Calculated properties

DFT (r2SCAN) run on Y₃Co₃Al intermetallic (space group Cmcm) finished: unit cell volume = 546.3 Å³, number of formula units Z = 4
DFT (LDA) run on Sr₂NbRuO₆ (strontium niobium ruthenium oxide) (space group P4/mbm) finished: unit cell volume = 242.6 Å³, number of atoms in the cell = 20
r2SCAN+U run on CaFeF₄ (calcium iron fluoride) (space group I4/mcm) finished: unit cell volume = 304.3 Å³, number of atoms in the cell = 24
DFT-PBEsol run on In₂B₂AsSb₃ (space group Pmm2) finished: unit cell volume = 191.7 Å³, number of atoms in the cell = 8, volume per atom = 23.97 Å³
DFT (r2SCAN) run on 1T-MnS₂ finished: unit cell volume (Z = 1) = 58.41 Å³
r2SCAN+rVV10 run on BaYCuS₃ (barium yttrium copper sulfide) (space group Cmcm) finished: unit cell volume (Z = 4) = 547.0 Å³
SevenNet-0 (machine-learned potential) run on B2 YCu finished: unit cell volume = 42.07 Å³, number of atoms in the cell = 2
DFT-PBEsol run on AgAlTe2 (space group I-42d) finished: unit cell volume (16 atoms) = 478.6 Å³
DFT-PBEsol run on PdPt5Ge3 (space group Amm2) finished: unit cell volume (18 atoms) = 271.8 Å³
DFT (r2SCAN) run on Rh₃CoGa₄ intermetallic (space group P4/mmm) finished: unit cell volume (8 atoms) = 105.1 Å³
optB86b-vdW run on CoPd₃GeSi₃ (space group Pm) finished: unit cell volume (Z = 1) = 114.7 Å³
DFT-PBEsol run on YSc₂In₂N₅ (yttrium scandium indium nitride) (space group Immm) finished: unit cell volume (Z = 2) = 248.1 Å³, volume per atom = 12.41 Å³